| Compound | Space group | Functional | Result |
|---|---|---|---|
| Ag$_3$TaSe$_4$ | #215 | r2SCAN+rVV10 and r2SCAN | hole–LO-phonon Fröhlich coupling α$_h$ 0.263; polaronic binding energy of a hole 6.2 meV; polaron effective mass m$_p$* (holes) 0.74 m₀; average longitudinal optical (LO) phonon energy 23 meV |
| palladium(IV) fluoride | #43 | r2SCAN meta-GGA | hole–LO-phonon Fröhlich coupling α$_h$ 1.75; average longitudinal optical (LO) phonon energy 67 meV |
| MgTiIrGa | #216 | r2SCAN meta-GGA | hole–LO-phonon Fröhlich coupling α$_h$ 0.468; polaronic binding energy of a hole 13 meV; polaron effective mass m$_p$* (holes) 0.91 m₀; average longitudinal optical (LO) phonon energy 27 meV |
| Zr$_2$Pt$_2$InSb | #122 | r2SCAN meta-GGA | hole–LO-phonon Fröhlich coupling α$_h$ 0.303; polaronic binding energy of a hole 7.4 meV; average longitudinal optical (LO) phonon energy 24 meV |